DFT results

C26H36N4O6 (#2) / r2SCAN+rVV10 / energy above hull 127 meV/atom / cohesive energy 4.73 eV/atom / density 1.39 g/cm³
ZnSc8Ti9N18 (#162) / r2SCAN meta-GGA / shear modulus 182 GPa / Young's modulus 440 GPa
Ta2CrMn3 (#166) / vdW-DF2 / volume 14 Å³ per atom
Cr5Al8 (R3m) / r2SCAN meta-GGA / states at the Fermi level per eV per atom of its element (Cr 3d) 0.41 / states at the Fermi level per eV per atom of its element (Al 3p) 0.13